Simulation summary

At the r²SCAN level, intermetallic TiRuIrIn (#216) shows a total DOS at the Fermi energy calculated with SOC of 0.07 per eV per atom.